First-principles data

formula  symmetry  method  remark  result
Mg4WTe3O16  C2  PET-OMat-S+D3(BJ) (machine-learned potential)  -  cell volume V 536.7 Å³; number of atoms in the cell 48; volume per atom 11.18 Å³
CdH12TeO9  R3  r²SCAN  -  cell volume V (hexagonal axes, 69 atoms) 653.3 Å³; volume per atom 9.468 Å³
aluminium sulphide  I41md  PET-MAD-S 1.6+D3(BJ) (machine-learned potential)  -  cell volume V 471.0 Å³; number of formula units Z 4; volume per atom 23.55 Å³
tsumoite (bismuth monotelluride)  -  PBE+D3(BJ)  -  cell volume V (Z = 6) 404.0 Å³
V2Co2Zn  P4/mbm  r²SCAN  -  cell volume V (Z = 2) 122.5 Å³; volume per atom 12.25 Å³
Pt3P2S8  P-3m1  r²SCAN  -  cell volume V (Z = 1) 328.1 Å³; volume per atom 25.24 Å³
Ti3GeO8  C222  HSE06  -  cell volume V 266.4 Å³; number of formula units Z 2; volume per atom 11.10 Å³
Ga2NP  P3m1  PBE  -  cell volume V 64.51 Å³; number of atoms in the cell 4
Mn5W4  P-3m1  PBEsol  -  cell volume V (Z = 1) 116.6 Å³
Cu5Al  Pmmn  r²SCAN  -  cell volume V 142.2 Å³; number of formula units Z 2; volume per atom 11.85 Å³
LiBTiO4  I-4  PET-OMat-S (machine-learned potential)  -  cell volume V (Z = 2) 156.2 Å³
Sb2O3  Pccn  r2SCAN+rVV10  -  cell volume V 325.8 Å³; number of formula units Z 4; volume per atom 16.29 Å³
Mg2WGeO6  R3  PET-OMat-S (machine-learned potential)  -  cell volume V (hexagonal axes, 30 atoms) 348.4 Å³
V3Si5C8  P3m1  PET-OMat-S (machine-learned potential)  -  cell volume V 175.4 Å³; number of formula units Z 1
cadmium(II) hydroxide  Pna21  r2SCAN+D3  -  cell volume V (20 atoms) 198.2 Å³
PbSi3CGe3  Pmm2  r²SCAN  -  cell volume V (Z = 1) 162.7 Å³
La3Co2Si2N3  I4/mmm  r²SCAN  -  cell volume V 316.0 Å³; number of formula units Z 2
Pd6InSb  P-6m2  PET-OMat-S (machine-learned potential)  -  cell volume V 131.9 Å³; number of formula units Z 1
CsAuMnTe2  Cmme  HSE06  not the ground state  cell volume V 730.8 Å³; number of atoms in the cell 20; volume per atom 36.54 Å³
Pt2BeSi  Pmn21  r²SCAN  -  cell volume V (8 atoms) 108.7 Å³; volume per atom 13.59 Å³
CsScCdCl6  P312  r2SCAN+SOC  -  cell volume V (Z = 1) 303.1 Å³
Sc5Pt9Si7  P-6  r²SCAN  -  cell volume V (21 atoms) 334.7 Å³
face-centered cubic copper  -  PBEsol  -  cell volume V (4 atoms) 45.46 Å³; volume per atom 11.37 Å³
CsRb5Au4I2  C2  MACE-MPA-0 (machine-learned potential)  -  cell volume V 1123 Å³; number of formula units Z 2